{"compound": "HgZn₃Se₂Te₂", "space_group": "R3m, no. 160", "method": "MACE-MPA-0 (machine-learned potential)", "VRH shear modulus G [GPa]": 18.25, "modulus of elasticity (Hill average) [GPa]": 48.15, "stiffness matrix element C11 [GPa]": 72.10, "stiffness matrix element C12 [GPa]": 31.54, "stiffness matrix element C13 [GPa]": 26.99, "stiffness matrix element C33 [GPa]": 85.14}
{"compound": "ordered GeSe₀.₅S₀.₅", "space_group": "Pmc2₁, no. 26", "method": "r2SCAN with spin–orbit coupling", "remark": "The undoped crystal's own electrons and holes change the coefficient by 10 μV/K or more up to 10¹⁸ per cm³ at 900 K, and the second set's often at heavier doping and lower temperature too. Those values hang on the gap, and on giving electrons and holes the same relaxation time. r2SCAN usually makes a gap too narrow. HSE06 gives these bands a gap of 1.51 eV", "intrinsic a-axis conductivity normalised by the relaxation time τ at 600 K [×10¹⁸ per Ω m s]": 4.3e-05, "intrinsic a-axis conductivity normalised by the relaxation time τ at 900 K [×10¹⁸ per Ω m s]": 0.0054, "conductivity-to-relaxation-time ratio (undoped, b direction, 600 K) [×10¹⁸ per Ω m s]": 4.8e-05, "conductivity-to-relaxation-time ratio (undoped, b direction, 900 K) [×10¹⁸ per Ω m s]": 0.0058, "intrinsic σ/τ along c at 600 K [×10¹⁸ per Ω m s]": 0.00013, "intrinsic σ/τ along c at 900 K [×10¹⁸ per Ω m s]": 0.014}
{"compound": "Na₆CaO₄", "space_group": "P6₃mc, no. 186", "method": "r2SCAN shifted to the HSE06 gap", "ordinary refractive index at 589 nm": 1.71, "refractive index at 589 nm for light polarized along c": 1.70}
{"compound": "Sr₂SnO(PO₄)₂", "space_group": "C2/c, no. 15", "system": "at 600 K", "method": "DFT (r2SCAN)", "lattice thermal conductivity along the a axis within a single 100 nm grain [W/(m·K)]": 1.3, "intragrain lattice thermal conductivity along b for a grain size of 100 nm [W/(m·K)]": 1.0, "intragrain lattice thermal conductivity along c for a grain size of 100 nm [W/(m·K)]": 1.2}
{"compound": "tetragonal Rb₂CaH₄(001) with an orthorhombic VB(010) overlayer", "method": "r2SCAN+rVV10", "minimum interfacial distance [angstrom]": 1.88, "interface dipole potential [eV]": 3.18}
{"compound": "Sr(OH)I", "space_group": "Pnma", "method": "DFT (r2SCAN)", "calculated density [g/cm3]": 4.30, "ΔE vs. competing phases [meV per atom]": -73, "cohesive energy [eV atom⁻¹]": 4.10}
{"compound": "Pb₂Hg₂STe₃", "space_group": "R3m, no. 160", "method": "DFT-PBEsol", "volume per atom [Å³/atom]": 37}
{"compound": "Pd₂AuAl₃", "space_group": "P4/mmm, no. 123", "method": "PET-OMat-S (machine-learned potential)", "lowest q = 0 optical phonon frequency ν_opt (minus sign if imaginary) [cm-1]": 46.02}